{"compound": "WLi3O4", "space_group": "P-1", "method": "r²SCAN+U, harmonic", "upper limit over lower limit of the lowest-frequency gap in the r2SCAN+U phonon spectrum (set to 1 without a gap)": 1, "E_ZPE (r²SCAN+U) [meV/atom]": 72.0, "S_vib (298 K, r2SCAN+U) [J/(mol K)]": 129.6}
{"compound": "MgCa3SiO6", "space_group": "R-3c", "system": "element: Ca", "method": "a learned potential, harmonic, at constant volume, on a structure that the potential relaxed and DFT didn't", "harmonic heat capacity at 298 K by a learned potential [J/(mol K)]": 202}
{"compound": "rock-salt ScN", "space_group": "Fm-3m", "method": "DFT-PBEsol", "mean coefficient of linear thermal expansion at T = 300 K [ppm/K]": 7.638, "Gruneisen gamma at 300 K": 1.752, "isobaric heat capacity Cp at T = 300 K [J/(mol K)]": 38.18, "S at 298.15 K [J/(mol K)]": 29.92, "expt.": "linear thermal expansion coefficient = 8.4 10⁻⁶/K (face-centred cubic, 293 to 1343 K), heat capacity = 37 J/(mol K), standard entropy = 30 J/(mol K)"}
{"compound": "BiSr2Cs2As", "space_group": "P4mm", "method": "r²SCAN+rVV10, harmonic, at constant volume", "Cv (r2SCAN, harmonic, T = 298 K) [J/(mol K)]": 147.6}
{"compound": "Te2Cl", "space_group": "C2/m", "method": "a learned potential, harmonic, on a structure that the potential relaxed and DFT didn't", "upper-to-lower edge frequency ratio of the lowest phonon band gap (machine-learning potential, 1 if no gap)": 1, "zero-point energy from a machine-learned potential [meV/atom]": 19.8, "vibrational entropy at 298 K from a machine-learning potential [J/(mol K)]": 136.5}
{"compound": "NaAu4Al4", "space_group": "I422", "system": "element: Na", "method": "a learned potential, harmonic, on a structure that the potential relaxed and DFT didn't", "upper-to-lower edge frequency ratio of the lowest phonon band gap (machine-learning potential, 1 if no gap)": 1.44, "zero-point energy from a machine-learned potential [meV/atom]": 32.5, "vibrational entropy at 298 K from a machine-learning potential [J/(mol K)]": 323.1, "centroid of the Na partial VDOS from a machine-learned force field (MLFF) [cm-1]": 89, "rms displacement of Na along one axis at 298 K from a machine-learned potential [Å]": 0.243}
{"compound": "perovskite MgKF3", "method": "DFT-PBEsol", "lowest Γ-point phonon frequency excluding acoustic modes (imaginary reported as negative) [cm-1]": 147.5, "mean coefficient of linear thermal expansion at T = 300 K [ppm/K]": 18.11, "Gruneisen gamma at 300 K": 1.436, "isobaric heat capacity Cp at T = 300 K [J/(mol K)]": 110.30, "S at 298.15 K [J/(mol K)]": 122.90, "expt.": "Grüneisen parameter = 1.83 (thermodynamic, from αK_T/ρC_V)"}
{"compound": "ScKTe2", "space_group": "R3m", "system": "element: K", "method": "r²SCAN+rVV10, harmonic", "high-to-low edge ratio of the lowest-lying vibrational band gap at the r2SCAN level (1 if no gap opens)": 1, "zero-point vibrational energy (ZPVE) from the r2SCAN meta-GGA [meV/atom]": 22.5, "harmonic vibrational entropy at 298 K from r2SCAN [J/(mol K)]": 164.4, "Cv (r2SCAN, harmonic, T = 298 K) [J/(mol K)]": 96.4, "potassium phonon band centre ωav (r2SCAN) [cm-1]": 115, "square root of the one-axis MSD of potassium atoms at 298 K from vdW-corrected r²SCAN [Å]": 0.137}